Computed values

| Compound | Space group | Theory | Result |
|---|---|---|---|
| hexagonal CaPd₃Sn₂ | P6/mmm | DFT (r2SCAN) | energy above hull 56 meV/atom; cohesive energy 4.13 eV/atom; states at Fermi level 0.47 per eV per atom; unenhanced Sommerfeld coefficient 6.66 mJ/(mol K²); density 7.97 g/cm³; formation energy with spin-orbit coupling -0.642 eV/atom |
| tetragonal NdCo₉Si₄ | I4/mcm | DFT (r2SCAN) | energy above hull 0.0 meV/atom; states at Fermi level 0.38 per eV per atom; unenhanced Sommerfeld coefficient 12.3 mJ/(mol K²); density 7.63 g/cm³; net moment without 4f moments 10.12 μB per formula unit |
| TiVZn6 | P4/mmm | DFT (r2SCAN) | energy above hull 0.0 meV/atom; cohesive energy 2.44 eV/atom; states at Fermi level 0.44 per eV per atom; unenhanced Sommerfeld coefficient 8.24 mJ/(mol K²); density 7.15 g/cm³ |
| orthorhombic Y₄AuInO | Cmcm | DFT (r2SCAN) | energy above hull 83 meV/atom; cohesive energy 4.94 eV/atom; states at Fermi level 0.29 per eV per atom; unenhanced Sommerfeld coefficient 4.83 mJ/(mol K²); density 6.77 g/cm³; formation energy with spin-orbit coupling -1.365 eV/atom |
| orthorhombic Ni₂RhPt₃ | Cmmm | DFT (r2SCAN) | energy above hull 17 meV/atom; cohesive energy 5.39 eV/atom; states at Fermi level 1.04 per eV per atom; unenhanced Sommerfeld coefficient 14.70 mJ/(mol K²); density 16.3 g/cm³; formation energy with spin-orbit coupling -0.085 eV/atom |
| rhombohedral Tl₂Cu₃AcF₁₂ | R-3m | DFT (r2SCAN) | energy above hull 32 meV/atom; cohesive energy 4.13 eV/atom; states at Fermi level 0.04 per eV per atom; unenhanced Sommerfeld coefficient 1.8 mJ/(mol K²); density 6.52 g/cm³; formation energy with spin-orbit coupling -2.441 eV/atom |
| CaPdIn6 | P4/mmm | DFT (r2SCAN) | energy above hull 40 meV/atom; cohesive energy 2.95 eV/atom; states at Fermi level 0.32 per eV per atom; unenhanced Sommerfeld coefficient 6.08 mJ/(mol K²); density 6.86 g/cm³ |
| orthorhombic MgPt₂Zn | Cmmm | DFT (r2SCAN) | energy above hull 10 meV/atom; cohesive energy 4.41 eV/atom; states at Fermi level 0.21 per eV per atom; unenhanced Sommerfeld coefficient 1.96 mJ/(mol K²); density 13.54 g/cm³; formation energy with spin-orbit coupling -0.734 eV/atom |